DFT results

At the LDA level, Sb4S3Se3 (space group P2/m) shows a unit cell volume of 252.6 Å³ and a number of formula units Z of 1.